Compound; Space group; Method; Result
tetragonal La5Co2Te; I4/mcm; r2SCAN; "n(La 5d) per atom summed over filled states 2.3; E_F-referenced center of mass of the occupied La 5d partial DOS -1.63 eV; n(La 4f) per atom summed over filled states 0.2; E_F-referenced center of mass of the occupied La 4f partial DOS -1.15 eV; n(Co 3d) per atom summed over filled states 7.9; E_F-referenced center of mass of the occupied Co 3d partial DOS -1.55 eV"
monoclinic Sr2ScZrAs4; P2/m; r2SCAN+rVV10; "n(Sc 3d) per atom summed over filled states 1.7; n(Zr 4d) per atom summed over filled states 2.7; n(As 4s) per atom summed over filled states 1.7; E_F-referenced center of mass of the occupied As 4s partial DOS -9.77 eV; n(As 4p) per atom summed over filled states 4.3; E_F-referenced center of mass of the occupied As 4p partial DOS -1.67 eV"
cubic Fe3Si; Pm-3n; r2SCAN; "n(Fe 3d) per atom summed over filled states 6.8; E_F-referenced center of mass of the occupied Fe 3d partial DOS -2.77 eV; n(Si 3p) per atom summed over filled states 3.3; E_F-referenced center of mass of the occupied Si 3p partial DOS -4.49 eV"
triclinic NiP2O7; P-1; r2SCAN+U; "n(Ni 3d) per atom summed over filled states 8.1; centre of gravity of the occupied Ni 3d states with respect to the top of the valence band -2.55 eV; n(P 3p) per atom summed over filled states 1.0; centre of gravity of the occupied P 3p states with respect to the top of the valence band -5.28 eV; n(O 2p) per atom summed over filled states 4.9; centre of gravity of the occupied O 2p states with respect to the top of the valence band -3.03 eV"